Computed values

[r2SCAN+rVV10 shifted to the HSE06 gap] RbYSnCl6 (space group P312): onset of direct absorption at 1 per μm = 4.82 eV, calculated onset above band gap = 0.05 eV, onset of direct absorption at 10 per μm = 4.89 eV, direct absorption at 589 nm = 0.00 per μm, efficiency of an ideal solar cell 0.5 μm thick by direct absorption = 0.0 %
[r2SCAN+rVV10 shifted to the HSE06 gap] C24H32N8O6S2 (space group P-1): onset of direct absorption at 1 per μm = 4.42 eV, calculated onset above band gap = 0.00 eV, onset of direct absorption at 10 per μm = 4.47 eV, direct absorption at 589 nm = 0.00 per μm, efficiency of an ideal solar cell 0.5 μm thick by direct absorption = 0.0 %
[r2SCAN+U shifted to the HSE06 gap] Rb2TlFeF6 (space group P21/c): onset of direct absorption at 1 per μm = 4.09 eV, calculated onset above band gap = 0.06 eV, onset of direct absorption at 10 per μm = 5.04 eV, direct absorption at 589 nm = 0.00 per μm, efficiency of an ideal solar cell 0.5 μm thick by direct absorption = 0.0 %
[r2SCAN+rVV10 shifted to the HSE06 gap] Ag(C6H4N2)2(NO3) (space group C2): onset of direct absorption at 1 per μm = 3.79 eV, calculated onset above band gap = 0.67 eV, onset of direct absorption at 10 per μm = 5.15 eV, direct absorption at 589 nm = 0.00 per μm, efficiency of an ideal solar cell 0.5 μm thick by direct absorption = 1.2 %
[r2SCAN+rVV10 shifted to the HSE06 gap] Rb2SrGeCl6 (space group P21/c): onset of direct absorption at 1 per μm = 4.87 eV, calculated onset above band gap = 0.08 eV, onset of direct absorption at 10 per μm = 4.99 eV, direct absorption at 589 nm = 0.00 per μm, efficiency of an ideal solar cell 0.5 μm thick by direct absorption = 0.0 %
[r2SCAN+U shifted to the HSE06 gap] rhombohedral lanthanum ferrite (space group R-3c): onset of direct absorption at 1 per μm = 3.75 eV, calculated onset above band gap = 0.02 eV, onset of direct absorption at 10 per μm = 3.94 eV, direct absorption at 589 nm = 0.00 per μm, efficiency of an ideal solar cell 0.5 μm thick by direct absorption = 0.4 %
[r2SCAN shifted to the HSE06 gap with spin–orbit coupling] PaO(AsO4) (space group C2/c): onset of direct absorption at 1 per μm = 5.20 eV, calculated onset above band gap = 0.45 eV, onset of direct absorption at 10 per μm = 5.85 eV, direct absorption at 589 nm = 0.00 per μm, efficiency of an ideal solar cell 0.5 μm thick by direct absorption = 0.0 %
[r2SCAN shifted to the HSE06 gap] RbCuPdF5 (space group Pnma): onset of direct absorption at 1 per μm = 3.10 eV, calculated onset above band gap = 0.05 eV, onset of direct absorption at 10 per μm = 3.96 eV, direct absorption at 589 nm = 0.00 per μm, efficiency of an ideal solar cell 0.5 μm thick by direct absorption = 3.1 %
[r2SCAN+U+rVV10 shifted to the HSE06 gap] Ra2VCl6 (space group P21/c): onset of direct absorption at 1 per μm = 4.61 eV, calculated onset above band gap = 0.84 eV, onset of direct absorption at 10 per μm = 6.91 eV, direct absorption at 589 nm = 0.00 per μm, efficiency of an ideal solar cell 0.5 μm thick by direct absorption = 0.0 %
[r2SCAN shifted to the HSE06 gap] RbTb(SeO4)2 (space group P-3) (remark: 4f levels left out): onset of direct absorption at 1 per μm = 6.69 eV, calculated onset above band gap = 0.53 eV, onset of direct absorption at 10 per μm = 7.19 eV, direct absorption at 589 nm = 0.00 per μm, efficiency of an ideal solar cell 0.5 μm thick by direct absorption = 0.0 %
[r2SCAN shifted to the HSE06 gap] Gd2GeO5 (space group P21/c): onset of direct absorption at 1 per μm = 5.70 eV, calculated onset above band gap = 0.07 eV, onset of direct absorption at 10 per μm = 6.15 eV, direct absorption at 589 nm = 0.00 per μm, efficiency of an ideal solar cell 0.5 μm thick by direct absorption = 0.0 %
[r2SCAN+rVV10 shifted to the HSE06 gap] C14H14FNO2 (space group P-1): onset of direct absorption at 1 per μm = 5.19 eV, calculated onset above band gap = 0.06 eV, onset of direct absorption at 10 per μm = 5.28 eV, direct absorption at 589 nm = 0.00 per μm, efficiency of an ideal solar cell 0.5 μm thick by direct absorption = 0.0 %
[r2SCAN shifted to the HSE06 gap] BiAlO3 (space group P4mm): onset of direct absorption at 1 per μm = 3.57 eV, calculated onset above band gap = 0.62 eV, onset of direct absorption at 10 per μm = 4.68 eV, direct absorption at 589 nm = 0.00 per μm, efficiency of an ideal solar cell 0.5 μm thick by direct absorption = 0.8 %
[r2SCAN shifted to the HSE06 gap] Y4Hf3O12 (space group P-1): onset of direct absorption at 1 per μm = 6.20 eV, calculated onset above band gap = 0.08 eV, onset of direct absorption at 10 per μm = 6.73 eV, direct absorption at 589 nm = 0.00 per μm, efficiency of an ideal solar cell 0.5 μm thick by direct absorption = 0.0 %
[r2SCAN shifted to the HSE06 gap] tetragonal strontium magnesium tungstate: onset of direct absorption at 1 per μm = 4.71 eV, calculated onset above band gap = 0.23 eV, onset of direct absorption at 10 per μm = 5.06 eV, direct absorption at 589 nm = 0.00 per μm, efficiency of an ideal solar cell 0.5 μm thick by direct absorption = 0.0 %
[r2SCAN+U+rVV10 shifted to the HSE06 gap] MgMn(OH)2Cl2 (space group P3m1): onset of direct absorption at 1 per μm = 5.62 eV, calculated onset above band gap = 0.83 eV, onset of direct absorption at 10 per μm = 6.93 eV, direct absorption at 589 nm = 0.00 per μm, efficiency of an ideal solar cell 0.5 μm thick by direct absorption = 0.0 %
[r2SCAN shifted to the HSE06 gap] La3GdZr4O14 (space group R-3m): onset of direct absorption at 1 per μm = 5.62 eV, calculated onset above band gap = 0.32 eV, onset of direct absorption at 10 per μm = 6.37 eV, direct absorption at 589 nm = 0.00 per μm, efficiency of an ideal solar cell 0.5 μm thick by direct absorption = 0.0 %
[r2SCAN shifted to the HSE06 gap] KAc2AlO5 (space group I4/mcm): onset of direct absorption at 1 per μm = 5.60 eV, calculated onset above band gap = 0.20 eV, onset of direct absorption at 10 per μm = 6.45 eV, direct absorption at 589 nm = 0.00 per μm, efficiency of an ideal solar cell 0.5 μm thick by direct absorption = 0.0 %
[r2SCAN+rVV10 shifted to the HSE06 gap] TlHBr (space group Immm): onset of direct absorption at 1 per μm = 3.52 eV, calculated onset above band gap = 0.37 eV, onset of direct absorption at 10 per μm = 3.99 eV, direct absorption at 589 nm = 0.00 per μm, efficiency of an ideal solar cell 0.5 μm thick by direct absorption = 1.2 %
[r2SCAN+rVV10 shifted to the HSE06 gap] Ca3MgBr6Cl2 (space group C2/m): onset of direct absorption at 1 per μm = 5.74 eV, calculated onset above band gap = 0.33 eV, onset of direct absorption at 10 per μm = 6.46 eV, direct absorption at 589 nm = 0.00 per μm, efficiency of an ideal solar cell 0.5 μm thick by direct absorption = 0.0 %
[r2SCAN+rVV10 shifted to the HSE06 gap] C9H10AgNO3 (space group P21): onset of direct absorption at 1 per μm = 4.60 eV, calculated onset above band gap = 0.21 eV, onset of direct absorption at 10 per μm = 4.77 eV, direct absorption at 589 nm = 0.00 per μm, efficiency of an ideal solar cell 0.5 μm thick by direct absorption = 0.0 %
[r2SCAN+U+rVV10 shifted to the HSE06 gap] CoScCl6 (space group C2): onset of direct absorption at 1 per μm = 3.60 eV, calculated onset above band gap = 0.18 eV, onset of direct absorption at 10 per μm = 3.70 eV, direct absorption at 589 nm = 0.00 per μm, efficiency of an ideal solar cell 0.5 μm thick by direct absorption = 0.8 %
[r2SCAN+U shifted to the HSE06 gap] Li2FeCrO4 (space group P-1): onset of direct absorption at 1 per μm = 3.01 eV, calculated onset above band gap = 0.11 eV, onset of direct absorption at 10 per μm = 3.39 eV, direct absorption at 589 nm = 0.00 per μm, efficiency of an ideal solar cell 0.5 μm thick by direct absorption = 4.2 %
[r2SCAN+rVV10 shifted to the HSE06 gap] RbCeCdS3 (space group Cmcm): onset of direct absorption at 1 per μm = 3.41 eV, calculated onset above band gap = 0.03 eV, onset of direct absorption at 10 per μm = 5.45 eV, direct absorption at 589 nm = 0.00 per μm, efficiency of an ideal solar cell 0.5 μm thick by direct absorption = 0.5 %
[r2SCAN+U shifted to the HSE06 gap] KCd2MoF8 (space group P2/m): onset of direct absorption at 1 per μm = 4.14 eV, calculated onset above band gap = 1.28 eV, onset of direct absorption at 10 per μm = 6.56 eV, direct absorption at 589 nm = 0.00 per μm, efficiency of an ideal solar cell 0.5 μm thick by direct absorption = 0.5 %
[r2SCAN shifted to the HSE06 gap] BaZnBe2F8 (space group C2/m): onset of direct absorption at 1 per μm = 9.27 eV, calculated onset above band gap = 0.77 eV, onset of direct absorption at 10 per μm = 10.20 eV, direct absorption at 589 nm = 0.00 per μm, efficiency of an ideal solar cell 0.5 μm thick by direct absorption = 0.0 %
[r2SCAN shifted to the HSE06 gap] RbBi(SO4)2 (space group R-3): onset of direct absorption at 1 per μm = 6.08 eV, calculated onset above band gap = 0.07 eV, onset of direct absorption at 10 per μm = 6.08 eV, direct absorption at 589 nm = 0.00 per μm, efficiency of an ideal solar cell 0.5 μm thick by direct absorption = 0.0 %
[r2SCAN shifted to the HSE06 gap] CsLaSiO4 (space group P21/m): onset of direct absorption at 1 per μm = 6.45 eV, calculated onset above band gap = 0.20 eV, onset of direct absorption at 10 per μm = 6.66 eV, direct absorption at 589 nm = 0.00 per μm, efficiency of an ideal solar cell 0.5 μm thick by direct absorption = 0.0 %
[r2SCAN shifted to the HSE06 gap] BaInAlF6 (space group P3m1): onset of direct absorption at 1 per μm = 5.42 eV, calculated onset above band gap = 0.32 eV, onset of direct absorption at 10 per μm = 5.45 eV, direct absorption at 589 nm = 0.00 per μm, efficiency of an ideal solar cell 0.5 μm thick by direct absorption = 0.0 %
[r2SCAN+rVV10 shifted to the HSE06 gap] SrSn2I6 (space group C2/m): onset of direct absorption at 1 per μm = 2.91 eV, calculated onset above band gap = 0.08 eV, onset of direct absorption at 10 per μm = 3.44 eV, direct absorption at 589 nm = 0.00 per μm, efficiency of an ideal solar cell 0.5 μm thick by direct absorption = 5.4 %
[r2SCAN+U shifted to the HSE06 gap] orthorhombic yttrium cobaltite: onset of direct absorption at 1 per μm = 3.28 eV, calculated onset above band gap = 0.10 eV, onset of direct absorption at 10 per μm = 3.48 eV, direct absorption at 589 nm = 0.00 per μm, efficiency of an ideal solar cell 0.5 μm thick by direct absorption = 2.5 %
[r2SCAN+rVV10 shifted to the HSE06 gap] Nd[B(OH)4](SO4)·2H2O (space group P21/m) (remark: 4f levels left out): onset of direct absorption at 1 per μm = 8.14 eV, calculated onset above band gap = 0.70 eV, onset of direct absorption at 10 per μm = 8.68 eV, direct absorption at 589 nm = 0.00 per μm, efficiency of an ideal solar cell 0.5 μm thick by direct absorption = 0.0 %